| Compound | Symmetry | Method | Remark | Mean electron mass [electron masses] |
|---|---|---|---|---|
| Ge2BO3Br | P321 | optB88-vdW | doubtful | 1.14 |